Computed values

compound & space group & system & functional & upper cut-off frequency enclosing 50% of the integrated spectral thermal conductivity κ(ω) for 100 nm grains [cm-1] & upper cut-off frequency enclosing 90% of the integrated spectral thermal conductivity κ(ω) for 100 nm grains [cm-1] \\
\hline
Ca3MgMnO6 & R-3c & at 300 K & r2SCAN+U & 119 & 309 \\
Nb2NiSe2S4 & C2/m & T = 600 K & r2SCAN+rVV10 & 68 & 166 \\